First-principles data

We ran r2SCAN+rVV10 on TlGeTe2 [Pbam] and found that its total magnetic moment is 0.00 μB/formula unit. We ran r2SCAN meta-GGA on Ac<sub>2</sub>Si<sub>2</sub>S<sub>7</sub> [Pc] and found that its total magnetic moment is 0.00 μB/formula unit.